{"formula": "thorium nitride iodide", "sg": "P4/nmm", "case": "point defect Mn_Th", "xc": "HSE06", "transition level above valence band (+1/0) [eV]": 0.16, "transition level below conduction band (+1/0) [eV]": 3.56, "transition level above valence band (0/-1) [eV]": 0.24, "transition level below conduction band (0/-1) [eV]": 3.47, "transition level above valence band (-1/-2) [eV]": 2.56, "transition level below conduction band (-1/-2) [eV]": 1.15}
{"formula": "HfLiRbS3", "sg": "Cmcm", "case": "point defect N_S, 8f site, fractional coordinates 0, 0.38, 0.54", "xc": "r²SCAN with HSE06 band edges", "transition level above valence band (+2/+1) [eV]": 0.46, "transition level below conduction band (+2/+1) [eV]": 2.05, "transition level above valence band (+1/-1) [eV]": 0.80, "transition level below conduction band (+1/-1) [eV]": 1.71}
{"formula": "In3YS6", "sg": "P21/m", "case": "point defect Y_In, site multiplicity 2, Wyckoff letter e, coordinates 0.98 0.25 0.7", "xc": "HSE06", "remark": "further charges may be stable", "transition level above valence band (+2/0) [eV]": 0.05, "transition level below conduction band (+2/0) [eV]": 1.92}
{"formula": "GaInAg2Te4", "sg": "I-4", "case": "point defect N_Te", "xc": "r²SCAN+rVV10 with HSE06 band edges", "transition level above valence band (0/-1) [eV]": 0.04, "transition level below conduction band (0/-1) [eV]": 1.09}
{"formula": "PbTi3O7", "sg": "P21/m", "case": "Tl on Pb's site", "xc": "DD-RSH-CAM", "transition level above valence band (+1/-1) [eV]": 1.68, "transition level below conduction band (+1/-1) [eV]": 2.33}
{"formula": "zinc-blende ZnS", "case": "Ag_Zn–V_Zn", "xc": "HSE06", "remark": "Ag_Zn–v_Zn(+1) can rearrange into a lower defect; the host may rearrange around Ag_Zn–v_Zn(+1); the host may rearrange around Ag_Zn–v_Zn(0); Ag_Zn–v_Zn can rearrange into a lower defect", "transition level above valence band (+1/0) [eV]": 0.11, "transition level below conduction band (+1/0) [eV]": 3.27}
{"formula": "double perovskite YSr2SbO6", "case": "point defect Li_Sr", "xc": "r²SCAN with HSE06 band edges", "transition level above valence band (0/-1) [eV]": 1.08, "transition level below conduction band (0/-1) [eV]": 4.69}
{"formula": "glassy In40O60", "case": "point defect La_In, mean of the individual site values", "xc": "HSE06", "remark": "this method failed its lab check; a learned potential made the glass", "transition level above valence band (+1/0) [eV]": 0.69, "transition level below conduction band (+1/0) [eV]": 1.43}